| crystal | symmetry | system | functional | remark | result |
|---|---|---|---|---|---|
| Pd₂GeO₆ | #12 | - | SevenNet-0+D3(BJ) (machine-learned potential) | - | formation energy from the elements -0.70 eV/atom |
| BaAg2Bi2 | I4/mmm | - | r²SCAN+rVV10 | - | formation energy from the elements -0.42 eV/atom |
| In6S7 | P21/m | - | HSE06 with spin–orbit coupling | - | intrinsic σ/τ along the most conductive axis at 600 K 0.0015 ×10¹⁸ per Ω m s; intrinsic σ/τ along the most conductive axis at 900 K 0.041 ×10¹⁸ per Ω m s; undoped σ/τ along the second-best conducting axis at 600 K 0.0014 ×10¹⁸ per Ω m s; undoped σ/τ along the second-best conducting axis at 900 K 0.033 ×10¹⁸ per Ω m s; smallest principal value of intrinsic σ/τ at 600 K 0.00089 ×10¹⁸ per Ω m s; smallest principal value of intrinsic σ/τ at 900 K 0.023 ×10¹⁸ per Ω m s |
| amorphous C50H31Si19 at 1.668 g/cm³ | - | - | r²SCAN+rVV10 | a learned potential made the glass; this method failed its lab check; its conductivities tend to be low | Allen–Feldman thermal conductivity κAF at 300 K 0.564 W m-1 K-1; coefficient of thermal diffusivity at 300 K 0.362 mm²/s |
| KH2PO4 | P-1 | electrons | HSE06 with spin–orbit coupling | - | maximum PF/τ at 300 K 3.0 ×10¹⁰ W/(m K² s); maximum PF/τ at 600 K 8.4 ×10¹⁰ W/(m K² s); maximum PF/τ at 900 K 15 ×10¹⁰ W/(m K² s) |
| CuPt₂S₄ | #10 | point defect F_S, site 2m at 0.25 0 0.76, in the growth that favours it most | r²SCAN with HSE06 band edges | - | energy of defect formation with the Fermi level at the gap centre 1.03 eV |
| C12H8Cu3N14O6 | P-1 | - | r²SCAN+rVV10 | - | N 2p orbital occupancy per atom 3.1; band center ε_2p − E_VBM of occupied N states -5.55 eV; H 1s orbital occupancy per atom 0.7; band center ε_1s − E_VBM of occupied H states -6.38 eV |
| 4H-AlN | - | at 600 K | r2SCAN | - | median heat-carrier MFP 55 nm; median group velocity of heat-carrying phonons 5.9 km s⁻¹; median heat-carrier lifetime 9.3 ps |
| NiRuZnAl | #216 | - | r2SCAN | - | ħω_p (intraband, unscreened) 5.53 eV; lowest plasmon energy 19.59 eV; LSPR quality factor −ε′/ε″ (λ = 633 nm) 0.01; solar energy absorption of an opaque layer 42 %; daylight transmittance of a 10 nm film 27 %; average interband ε₂ between 800 and 2500 nm 22 |
| PdAgZn₄ | #12 | - | r2SCAN | - | C11 162 GPa; C12 111 GPa; C13 81.3 GPa; C22 121 GPa; C23 117 GPa; C33 152 GPa |
| Sc₄SiSe₃ | #139 | - | r2SCAN | - | C11 207 GPa; C12 30.6 GPa; C13 30.3 GPa; C33 172 GPa; C44 42.5 GPa; C66 44.2 GPa |
| Rb₂(N₃)Br | #127 | - | r²SCAN+rVV10 | - | E_hull 0.0 meV/atom; atomization energy per atom 3.75 eV/atom; crystallographic density Dx 3.50 g cm⁻³ |